CsTlMo2O8 [P-3m1] by r2SCAN => electron occupation of the 5p subshell per cesium atom 6.0, normalized first moment of the occupied Cs 5p projected density of states about the VBM -5.25 eV, electron occupation of the 6s subshell per thallium atom 0.7, normalized first moment of the occupied Tl 6s projected density of states about the VBM -5.61 eV, electron occupation of the 6p subshell per thallium atom 0.6, normalized first moment of the occupied Tl 6p projected density of states about the VBM -3.38 eV